Computed values

CrZrTaO6 (space group #102) | r²SCAN+U shifted to the HSE06 gap | onset of direct absorption at 1 per μm: 4.44 eV | computed onset above band gap: 0.40 eV | onset of direct absorption at 10 per μm: 5.21 eV | direct absorption at 589 nm: 0.00 per μm | efficiency of an ideal solar cell 0.5 μm thick by direct absorption: 0.0 %